| Compound | Space group | Method | Average distance from the Ge site to its 6 nearest neighbors [Å] |
|---|---|---|---|
| monoclinic GeTeS4 | P2/m | r2SCAN+D3(BJ) | 2.442 |